Computed values

Q: What does r²SCAN+rVV10 give for Ba4AuSe3 in Pmmm?
A: The unit cell volume is 289.4 Å³ and the number of atoms in the cell is 8.

Task: estimate the PBEsol result for Ge2Bi2Te5 in Cm.
Answer: unit cell volume (Z = 2) 560.5 Å³

Task: estimate the r²SCANh result for Na2BaCuGaSi3 in Pmn2_1.
Answer: unit cell volume (16 atoms) 378.2 Å³

Q: What does r²SCAN+rVV10 give for Rh2NiCuAl4 in Amm2?
A: The unit cell volume is 204.1 Å³ and the number of atoms in the cell is 16.

Task: estimate the r2SCAN result for VCoAl in Cmcm.
Answer: unit cell volume 144.6 Å³ and number of formula units Z 4

Task: estimate the PBEsol result for Mg4AuAg2 in R-3m.
Answer: unit cell volume (hexagonal axes) 404.7 Å³ and number of formula units Z 3

Task: estimate the HSE06 result for CsKSn2O3 in R-3m.
Answer: unit cell volume (hexagonal axes, 21 atoms) 505.5 Å³

Q: What does PBEsol give for Hf2GeSiO8 in Cmmm?
A: The unit cell volume is 252.0 Å³, the number of formula units Z is 2 and the volume per atom is 10.50 Å³.

Q: What does RPBE give for Nb7Pt6 in R-3m?
A: The unit cell volume (hexagonal axes) is 676.5 Å³ and the number of formula units Z is 3.

Q: What does LDA give for Ba3CaRu2O9 in P-3m1?
A: The unit cell volume (15 atoms) is 198.1 Å³.

Q: What does r2SCAN give for Ni2NbAl in Fm-3m?
A: The unit cell volume is 210.4 Å³ and the number of formula units Z is 4.

Task: estimate the PBE+D3(BJ) result for Na4SrSe2F2 in P4/mmm.
Answer: unit cell volume (Z = 1) 243.4 Å³

Q: What does PBE give for TaSiCSn in Pmm2?
A: The unit cell volume is 68.32 Å³, the number of formula units Z is 1 and the volume per atom is 17.08 Å³.

Q: What does HSE12s give for Ba3SrZn2As2Sb2 in Pm?
A: The unit cell volume is 346.1 Å³ and the number of formula units Z is 1.

Task: estimate the MS-B86bl result for WC-type molybdenum mononitride in P-6m2.
Answer: unit cell volume 20.20 Å³, number of atoms in the cell 2 and volume per atom 10.10 Å³

Task: estimate the PBEsol result for MnScAlS2Se2 in P1.
Answer: unit cell volume (Z = 1) 171.2 Å³